Computed values

[r2SCAN+rVV10] SrLa3Bi4 (P2/c): occupied Bi 6p band centre relative to EF = -1.14 eV
[DFT (r2SCAN)] ZrH2S (#160): first-neighbor distance r(Zr–H) = 2.02 Å, nearest-neighbour spacing d(H–H) = 2.05 Å, first-neighbor distance r(H–S) = 2.47 Å
[r2SCAN shifted to the HSE06 gap] MgCa2P2 (#36): refractive index n (λ → ∞) = 2.66, ε∞ = 7.06, index of refraction n for 589 nm light = 2.97, long-wavelength birefringence = 0.014, double refraction for 589 nm light = 0.023, photon energy hν at the 1 per micron onset of direct absorption = 2.42 eV
[hybrid DFT (HSE06)] InCuAgSc (#216), biaxially strained by -1% in the (001) plane: average volume per atom = 17.9 Å³/atom
[DFT-PBEsol] HgZnCd2S4 (#7), 2/2 superlattice: hole eff. mass (directional harmonic avg.) = 0.218 m₀
[DFT (r2SCAN)] WTl6O12 (#148): ab-plane effective electron mass = 0.18 m₀, me* along c = 0.16 m₀
[AMSET without the carriers' screening of phonons (r2SCAN's bands fitted to HSE06's, with spin-orbit coupling)] Au2BaP4 (#70): μp at 600 K from AMSET = 40 cm²/Vs, AMSET-predicted Seebeck coefficient α at nh = 10¹⁹ cm⁻³ and T = 600 K = 400 μV/K, μh (AMSET, 600 K, second-best axis) = 44 cm²/Vs, hole POP scattering rate at 600 K (undoped crystal) = 139.0 per ps, fraction of hole scattering due to polar phonons in the pure crystal at 600 K = 94 %, best-to-worst-axis S²σ ratio at 600 K from AMSET, at the hole concentration that maximises the best-axis S²σ = 495.9
[r2SCAN shifted to the HSE06 gap] RbK2LiH4 (Cmcm): refractive index n (λ → ∞) = 1.60, ε∞ = 2.55, index of refraction n for 589 nm light = 1.64, long-wavelength birefringence = 0.012, double refraction for 589 nm light = 0.012, Abbe number Vd = 19
[DFT (r2SCAN)] AuNb5Ta4 (#123): bare plasma frequency ωpl = 5.55 eV, root-mean-square Fermi velocity = 4.47 ×10⁵ m/s, resistivity–mean free path product (ρλ) = 7.60 ×10⁻¹⁶ Ω m², smallest intraband plasma frequency = 4.45 eV, highest plasma frequency ωp in any direction = 6.03 eV, ρ0λ along the best axis = 6.35 ×10⁻¹⁶ Ω m²
[DFT (r2SCAN)] CsCl-type CsAu (Pm-3m): energy above the convex hull = 6 meV atom⁻¹, atomisation energy per atom = 2.41 eV/atom, mass density = 7.02 g/cm3, formation enthalpy with spin-orbit coupling = -0.299 eV/atom [expt.: density = 7.065 g/cm³ (CsCl type)]
[DFT (r2SCAN)] CrGaPtO6 (#102), T = 600 K: frequency at which the normalised accumulated lattice thermal conductivity reaches 50% = 83 cm-1, frequency at which the normalised accumulated lattice thermal conductivity reaches 90% = 161 cm-1
[DFT (r2SCAN)] AlTa3 (221) surface (#223): WF = 3.99 eV
[DFT (r2SCAN)] FrHS2O6F2 (#15): Vzz(S) = 9.08 ×10²¹ V/m², asymmetry parameter of the electric field gradient at S = 0.58, S quadrupolar coupling magnitude = 15.2 MHz, highest nuclear quadrupole resonance frequency of sulfur = 8.04 MHz, Vzz(F) = 24.1 ×10²¹ V/m², asymmetry parameter of the electric field gradient at F = 0.01
[DFT (r2SCAN)] hcp technetium (#194): longitudinal sound speed = 6.57 km/s, shear-wave speed = 3.39 km/s, Debye temperature θD = 464 K [expt.: longitudinal speed of sound = 6220 m/s (hcp, polycrystal, 298 K), transverse speed of sound = 3270 m/s (hcp, polycrystal, 298 K), Debye temperature = 411 K (A3)]
[DFT (r2SCAN)] CsVN2 (Fd-3m): magnetization M = 0.00 μB/atom
[DFT (r2SCAN)] PaZnF6 (#225): energy above the convex hull = 54 meV atom⁻¹, atomisation energy per atom = 5.15 eV/atom, mass density = 4.54 g/cm3, formation enthalpy with spin-orbit coupling = -3.511 eV/atom
[DFT (r2SCAN)] MgEuGe (#62): bulk resistivity times mean free path along the axis where the product is largest = 91.6 ×10⁻¹⁶ Ω m², spin polarisation of the current = 100 %
[hybrid DFT (HSE06)] olivine magnesium orthogermanate, Al dopant on a Ge site (remark: further charges may be stable): transition level ε(0/-) measured from the VBM = 1.24 eV, transition level ε(0/-) measured down from the CBM = 4.24 eV
[hybrid DFT (HSE06)] C7H9ClO3 (#4): computed electronic band gap = 4.40 eV
[r2SCAN+rVV10] Eu2(C4O4)2(C2O4)·4H2O (#14): 300 K effective density of valence-band states NV = 7.2e+20 cm^-3, spacing between the uppermost valence band and the next one of like spin = 0.00 eV, energy distance to the opposite-spin VBM = 0.08 eV
[DFT (r2SCAN)] Ti4PSb3 (#65): DOS within ~0.2 eV of EF = 0.580 states/eV per atom, Voigt–Reuss–Hill shear modulus = 53.28 GPa, E_Hill = 136.1 GPa, ν_VRH = 0.277, isotropic aggregate VP = 5.332 km/s, transverse sound velocity vt of the polycrystalline aggregate = 2.962 km/s
[r2SCAN+U] Mo2ScCaO8 (#82): energy above the convex hull = 64 meV atom⁻¹, mass density = 4.74 g/cm3
[DFT (r2SCAN)] CoMgSc (#107): ε2 at 3 eV excluding the intraband (Drude) term = 14, ε2 at 5 eV excluding the intraband (Drude) term = 6.0
[r2SCAN with spin–orbit coupling] MgAs2O6 (#162), p-type conduction: 900 K Seebeck coefficient when doped to 1e+18 carriers per cubic centimeter = 917 μV/K, 900 K Seebeck coefficient when doped to 1e+19 carriers per cubic centimeter = 719 μV/K, 900 K Seebeck coefficient when doped to 1e+20 carriers per cubic centimeter = 520 μV/K, 900 K Seebeck coefficient when doped to 1e+21 carriers per cubic centimeter = 322 μV/K
[DFT (LDA)] PtFe2W (#119): average volume per atom = 12.5 Å³/atom
[r2SCAN+rVV10] MoNaKS4 (#11): electron occupation of the 3p subshell per potassium atom = 6.0, VBM-referenced center of mass of the occupied K 3p partial DOS = -12.78 eV, electron occupation of the 4d subshell per molybdenum atom = 4.9, electron occupation of the 3p subshell per sulfur atom = 4.6, VBM-referenced center of mass of the occupied S 3p partial DOS = -1.79 eV
[DFT (r2SCAN)] ZrSc4N5 (#87): bulk elastic modulus = 225 GPa
[r2SCAN shifted to the HSE06 gap] WSnZnO6 (#163): photon energy hν at the 1 per micron onset of direct absorption = 4.12 eV, computed excess of the optical onset over the energy gap = 0.24 eV, photon energy hν at the 10 per micron onset of direct absorption = 4.40 eV, linear absorption coefficient (direct transitions, 589 nm) = 0.00 per μm, ideal PCE at 0.5 μm absorber thickness (direct transitions only) = 0.0 %
[DFT (r2SCAN)] TaMgCaN3 (#11): energy above the convex hull = 62 meV atom⁻¹, atomisation energy per atom = 5.69 eV/atom, mass density = 6.70 g/cm3, formation enthalpy with spin-orbit coupling = -1.337 eV/atom
[hybrid DFT (HSE06)] SnIn2S (#166): DOS within ~0.2 eV of EF = 0.380 states/eV per atom, mean carrier speed at the Fermi energy = 9.632 10⁵ m/s, single-crystal elastic constant C11 = 53.36 GPa, single-crystal elastic constant C12 = 52.75 GPa, single-crystal elastic constant C13 = 40.70 GPa, single-crystal elastic constant C33 = 57.96 GPa
[r2SCAN+rVV10] cubic CeO2(110) with an orthorhombic CaTiO3(001) overlayer: interface separation energy = 1.23 J m⁻², smallest cross-interface atomic separation = 2.33 Å, potential step due to the interface dipole = 0.32 eV
[r2SCAN and r2SCAN+rVV10] Cd4TeSe3 (#215) (remark: signs depend on the cell's orientation): electronic EO coefficient r41^el = 3.53 pm/V